Simulation summary

K2S2O5 (#11) / PET-MAD-S 1.6+D3(BJ) (machine-learned potential) / volume of the unit cell (Z = 2) 305.6 Å³
Cs2LiInBr6 (Fm-3m) / PBE+D3 / volume of the unit cell (Z = 4) 1353 Å³
Hf2SiC (#194) / r2SCAN / volume of the unit cell (8 atoms) 123.6 Å³
dibismuth tritelluride (Bi2Te3) (#166) / PBE+D3(BJ) / volume of the unit cell (hexagonal axes) 501.4 Å³ / number of atoms in the cell 15